{"formula": "Al4In4NP7", "sg": "Cm", "xc": "DFT (PBE)", "volume of the unit cell (Z = 2) [Å³]": 705.9}
{"formula": "Mn2Rb3CAs2", "sg": "I4/mmm", "xc": "r2SCAN meta-GGA", "cell volume V [Å³]": 849.0, "number of atoms in the cell": 32}
{"formula": "Cu3AsSe4", "sg": "I-42m", "xc": "PET-OMAD-S (machine-learned potential)", "conventional cell volume (16 atoms) [Å³]": 334.6}
{"formula": "Al3Co4Mo", "sg": "P4/mmm", "xc": "DFT-LDA", "volume of the unit cell [Å³]": 92.55, "number of atoms in the cell": 8, "volume per atom [Å³]": 11.57}
{"formula": "TiRhPtPd", "sg": "P-1", "xc": "r2SCAN meta-GGA", "conventional cell volume (Z = 1) [Å³]": 58.16, "volume per atom [Å³]": 14.54}
{"formula": "NdB4", "sg": "P4/mbm", "xc": "BEEF-vdW", "unit cell volume [Å³]": 215.8, "number of formula units Z": 4, "volume per atom [Å³]": 10.79}
{"formula": "AgCo", "sg": "P4/nmm", "xc": "PET-OMat-S (machine-learned potential)", "unit cell volume (4 atoms) [Å³]": 57.72, "volume per atom [Å³]": 14.43}
{"formula": "W3ReGeAs5", "sg": "Cm", "xc": "r2SCAN meta-GGA", "volume of the unit cell [Å³]": 344.0, "number of atoms in the cell": 20}